{"compound": "tetragonal KNaTa₂O₆", "space_group": "P4/mmm", "method": "r2SCAN + spin-orbit coupling", "r²SCAN bandgap including SOC [eV]": 2.56}